Calculated properties

Calculations on Ba10CaLa in No. 139 with HSE06 yield a unit cell volume (Z = 2) of 1482 Å³.
Calculations on ThNiAl4Si2 in No. 123 with r2SCAN yield a unit cell volume (Z = 1) of 137.1 Å³ and a volume per atom of 17.14 Å³.
Calculations on MgPtPdAu in Pmmm with PBEsol yield a unit cell volume of 61.97 Å³ and a number of formula units Z of 1.
With PET-OMat-S (machine-learned potential), we obtain for 15R-SiC in R3m a unit cell volume (hexagonal axes) of 314.7 Å³ and a number of atoms in the cell of 30.